Computed values

We ran r2SCAN+U on NaLiWCl6 (P-31c) and found that its energy above the convex hull is 0.0 meV/atom and its calculated density is 3.31 g/cm^3.

When BaSrSi (Pnma) (at T = 600 K) is calculated with DFT (r2SCAN), the median heat-carrier MFP is 7.5 nm, the median speed of heat-carrying phonons is 1.6 km s⁻¹ and the median relaxation time of heat-carrying phonons is 4.7 ps.

When Cs2GaTiI6 (Immm) is calculated with r2SCAN+U+rVV10, the VB1–VB2 splitting in the spin channel of the VBM is 0.10 eV.

When ZrCoRuGa (F-43m) is calculated with DFT (r2SCAN), the shear modulus is 94.5 GPa, the elastic modulus is 238 GPa, the Poisson's ratio ν is 0.26, the calculated density is 9.15 g/cm^3, the K is 166 GPa and the A^U is 0.01.